DFT results

We ran r2SCAN on Ba2ScReO6 in Fm-3m, cubic and found that its elastic shear modulus is 84.2 GPa and its Young's modulus E is 216 GPa. When rutile WO2 in P42/mnm (no spin) is calculated with PBE, the elastic shear modulus is 152 GPa and the Young's modulus E is 389 GPa. When SrPbU2O8 in R-3m, rhombohedral is calculated with r2SCAN+rVV10, the elastic shear modulus is 51 GPa and the Young's modulus E is 137 GPa. We ran r2SCAN on LuOs2 in P63/mmc and found that its elastic shear modulus is 56.4 GPa and its Young's modulus E is 157 GPa. We ran r2SCAN on BaRuSi in P4/nmm, tetragonal and found that its elastic shear modulus is 17 GPa and its Young's modulus E is 40 GPa. We ran PBE on YPt2B in P6222, hexagonal and found that its elastic shear modulus is 51.8 GPa and its Young's modulus E is 140 GPa. We ran r2SCAN+U on K3CeF6 in P21/c and found that its elastic shear modulus is 12.2 GPa and its Young's modulus E is 32 GPa. We ran r2SCAN on RbSiON in Pca21, orthorhombic and found that its elastic shear modulus is 44 GPa and its Young's modulus E is 111 GPa. We ran r2SCAN on Cu3Mo4Te8Br3 in R3, rhombohedral and found that its elastic shear modulus is 16 GPa and its Young's modulus E is 44 GPa. When B2 IrAl is calculated with PBE, the elastic shear modulus is 103.6 GPa and the Young's modulus E is 270 GPa. We ran r2SCAN on Na2H(OH) in Cm, monoclinic and found that its elastic shear modulus is 21.6 GPa and its Young's modulus E is 52.4 GPa. We ran r2SCAN on gadolinium borate in P-1, triclinic and found that its elastic shear modulus is 46 GPa and its Young's modulus E is 120 GPa. When ZrGa2 in I41/amd, tetragonal is calculated with r2SCAN, the elastic shear modulus is 70 GPa and the Young's modulus E is 173 GPa. When VOs2Be in Fm-3m, cubic is calculated with r2SCAN, the elastic shear modulus is 130 GPa and the Young's modulus E is 342 GPa. When PdCrO2 in R-3m is calculated with r2SCAN+U, the elastic shear modulus is 73 GPa and the Young's modulus E is 193 GPa. When calcium peroxide in C2/c, monoclinic is calculated with r2SCAN, the elastic shear modulus is 48 GPa and the Young's modulus E is 123 GPa.